Simulation summary

Crystal, Space group, Method, Remark, Result
Au6Mg3Ca2Li, Cmmm, OFR2, -, unit cell volume 455.1 Å³; number of atoms in the cell 24
Ag3Sn, Pmm2, DFT (r2SCAN), -, unit-cell volume 76.20 Å³; number of atoms in the cell 4
LuNiP, F-43m, PET-OMat-S+D3(BJ) (machine-learned potential), -, unit cell volume 192.6 Å³; number of atoms in the cell 12
Co6NiRh, Amm2, DFT (r2SCAN), -, volume of the conventional unit cell (Z = 2) 180.6 Å³
LaBiAl2O6, P42/mcm, DFT (PBEsol), -, unit cell volume (20 atoms) 214.7 Å³; volume per atom 10.73 Å³
Sr4LiB3N6, Im-3m, DFT (PBEsol), -, unit cell volume 404.6 Å³; number of formula units Z 2; volume per atom 14.45 Å³
langasite-type TaGa3Sr3Si2O14, -, hybrid DFT (HSE06), -, unit-cell volume (23 atoms) 305.0 Å³
V2CAl, R-3m, hybrid DFT (HSE06), -, "volume of the conventional unit cell (hexagonal axes, Z = 3) 142.3 Å³; volume per atom 11.85 Å³"
VRb2O3F, Pnma, PBE+U, -, unit cell volume (28 atoms) 592.5 Å³
Cs5CuSb2, R-3m, optB88-vdW, -, unit-cell volume (hexagonal axes) 1025 Å³; number of atoms in the cell 24
CaZn2Ge2, P4/nmm, PET-OMAD-S (machine-learned potential), -, volume of the conventional unit cell 187.2 Å³; number of formula units Z 2
Sr4GeSeI2, P2/m, DFT (r2SCAN), -, unit-cell volume (Z = 1) 293.9 Å³
CoGe2, Cmce, PET-OMat-S (machine-learned potential), -, cell volume V 351.7 Å³; number of formula units Z 8; volume per atom 14.66 Å³
MoW, Cmmm, DFT (PBE), -, conventional cell volume 63.95 Å³; number of formula units Z 2
C5H4N2O3S2, P-1, HSE06+D3, -, volume of the unit cell 356.8 Å³; number of atoms in the cell 32
2H-SiC, P63mc, DFT (r2SCAN), -, cell volume V (4 atoms) 41.35 Å³
Zr3Si3N8, Pm, PET-MAD-S 1.6 (machine-learned potential), -, conventional cell volume (Z = 1) 187.1 Å³; volume per atom 13.36 Å³
PtTiSi, F-43m, DFT (PBEsol), -, unit-cell volume 198.9 Å³; number of atoms in the cell 12
L12 GaPt3, -, DFT (PBEsol), -, unit cell volume 58.86 Å³; number of atoms in the cell 4
RhScSi, Pnma, DFT (PBEsol), -, cell volume V (Z = 4) 187.2 Å³; volume per atom 15.60 Å³
Bi5InHg2, Cm, DFT (LDA), doubtful: it relaxed to a cell whose proportions differ from the given one's by over 8%, volume of the unit cell 444.8 Å³; number of atoms in the cell 16
La2CuRuO6, P21/c, DFT (r2SCAN), -, conventional cell volume (20 atoms) 252.0 Å³
Sn2SiSe3S, Cc, DFT (PBEsol), -, conventional cell volume 765.4 Å³; number of formula units Z 4; volume per atom 27.34 Å³
Sn3PbTe2Se2, Cmmm, DFT (PBEsol), -, volume of the unit cell 471.1 Å³; number of formula units Z 2; volume per atom 29.45 Å³